Computed values

compound	space group	case	functional	remark	result
orthorhombic lanthanum gallium oxide	-	Mg substituting for La	r2SCAN with HSE06 band edges	-	transition level (+/-) above E_v 0.86 eV; transition level (+/-) below E_c 4.56 eV
orthorhombic Ca7LiGe3H3	No. 62	native H interstitial	HSE06	-	transition level (+/-) above E_v 0.54 eV; transition level (+/-) below E_c 0.70 eV
GeAs2O4	P21/c	Ge on As's site, site 4e at 0.27 0.59 0.71	HSE06	further charges may be stable	acceptor level (0/-) above E_v 0.78 eV; acceptor level (0/-) below E_c 3.21 eV
monoclinic RbBS3	No. 14	P substituting for S, 4e (0.43, 0.68, 0.67)	HSE06	-	donor level (+/0) above E_v 0.95 eV; donor level (+/0) below E_c 2.52 eV; acceptor level (0/-) above E_v 1.33 eV; acceptor level (0/-) below E_c 2.14 eV